First-principles data

Task: estimate the optB88-vdW result for SrAgAl₃Ga₃ (space group P4mm, #99) ((100) plane strained biaxially by -1%) (remark: doubtful).
Answer: density of electronic states g(E) within roughly 0.2 eV on either side of the Fermi level 0.239 states/eV per atom